Crystal & Symmetry & Functional & Real dielectric function ε$_{1}$(633 nm) & Imaginary part of the relative permittivity at 633 nm \\
\hline
cubic Ag$_{2}$YbGd & Fm$\bar{3}$m & r2SCAN & -5.8 & 6.4 \\
tetragonal SnGa$_{3}$Rh$_{4}$La$_{2}$ & P$\bar{4}$m2 & r2SCAN & -1.3 & 18 \\
monoclinic BaSbP & P2$_{1}$/m & r2SCAN+rVV10 & -3.9 & 12 \\
tetragonal GaNiSrGe$_{2}$ & I$\bar{4}$m2 & r2SCAN & -1.4 & 22 \\
tetragonal Cu$_{6}$MgSi$_{2}$ & P4/mmm & r2SCAN & -9.8 & 13 \\
orthorhombic Co$_{3}$Ge & Cmcm & r2SCAN & 0.76 & 20 \\
Y2Rh2CuSi3 & Amm2 & r2SCAN & -2.7 & 15 \\
orthorhombic AuSr$_{2}$As & Amm2 & r2SCAN+rVV10 & 12 & 9.7 \\